DFT results

- TlScZr$_{2}$O$_{6}$ (Amm2, #38): DFT-PBEsol unit cell volume (Z = 2) 382.5 Å³
- orthorhombic SrH$_{2}$: HSE06+D3 unit cell volume (12 atoms) 168.1 Å³, volume per atom 14.01 Å³
- Ba$_{2}$Mg$_{3}$Al (R$\bar{3}$m, #166): HISS unit cell volume (hexagonal axes) 573.8 Å³, number of atoms in the cell 18, volume per atom 31.88 Å³
- GeSi$_{5}$ (P3m1, #156): DFT-PBEsol unit cell volume (Z = 2) 245.1 Å³
- TiTaReAu (P4/nmm, #129): DFT-r2SCAN unit cell volume (8 atoms) 130.5 Å³
- BaHg2Bi2 (P-3m1): DFT-r2SCAN unit cell volume 175.9 Å³, number of formula units Z 1
- CdGe$_{2}$O$_{5}$ (P$\bar{1}$, #2): DFT-r2SCAN unit cell volume 180.9 Å³, number of formula units Z 2
- BaSrInTaO$_{6}$ (F$\bar{4}$3m, #216): SevenNet-l3i5 (machine-learned potential) unit cell volume 578.2 Å³, number of formula units Z 4
- BaSrZn4In2Ga2 (Amm2): r²SCAN+rVV10+SOC unit cell volume (20 atoms) 451.4 Å³, volume per atom 22.57 Å³
- Si3Ge3N8 (R-3m): DFT-r2SCAN unit cell volume (hexagonal axes) 380.8 Å³, number of atoms in the cell 42
- Sc6Sn2B (Fm-3m): DFT-r2SCAN unit cell volume (36 atoms) 770.4 Å³
- SiTe (Cmc21): rev-vdW-DF2 unit cell volume (Z = 4) 227.1 Å³
- CsCr6O12 (I4/m): r²SCAN+U unit cell volume 866.4 Å³, number of atoms in the cell 76
- CuGeNO (Pmmn): DFT-r2SCAN unit cell volume (Z = 2) 82.44 Å³
- BaY$_{2}$ZnSe$_{5}$ (I4/mcm, #140): PET-MAD-S 1.6 (machine-learned potential) unit cell volume (Z = 4) 909.2 Å³
- Pt$_{3}$Pd$_{3}$Ag$_{3}$In$_{2}$Ga (Cmm2, #35): PET-MAD-S 1.6 (machine-learned potential) unit cell volume (Z = 2) 393.2 Å³